Computed values

1. Ca3CdON2 (#123): hybrid DFT (HSE06) calculated energy gap 0.67 eV